Within r²SCAN+rVV10, PbBi2ZnTe5 in R3m is found to have a total spin moment of 0.00 μB per formula unit.
Within r²SCAN, Ba24Nb15O60(SO4) in R3m, No. 160 is found to have a total spin moment of 0.00 μB per formula unit.
Within HSEsol, NaBaP in P-62m, No. 189 is found to have a total spin moment of 0.00 μB per formula unit.
BaLaNiRuO6 in I-4, No. 82 was studied in r²SCAN+U, where its total spin moment equals 0.00 μB per formula unit.
NiCo in Pm-3m, No. 221 was studied in r²SCAN, where its total spin moment equals 2.69 μB per formula unit.
Within r²SCAN+rVV10, Ba4SnS5 in I4, No. 79 is found to have a total spin moment of 0.00 μB per formula unit.
SrYSnSb3 in Cmcm, No. 63 was studied in r²SCAN, where its total spin moment equals 0.00 μB per formula unit.
Ba2H3Cl in P-3m1, No. 164 was studied in r²SCAN+rVV10, where its total spin moment equals 0.00 μB per formula unit.
Pb3ZrTi2O9 in Pmm2, No. 25 was studied in r²SCAN, where its total spin moment equals 0.00 μB per formula unit.
MnFe2PtNi2 in Pmmm, No. 47 was studied in TASK (remark: another spin order may be lower), where its total spin moment equals 11.76 μB per formula unit.
Within r²SCAN, BaCa(BO3)F in P-62m, No. 189 is found to have a total spin moment of 0.00 μB per formula unit.
Within r²SCAN, KVSe2 in R3m (remark: another spin order may be lower) is found to have a total spin moment of 2.0 μB per formula unit.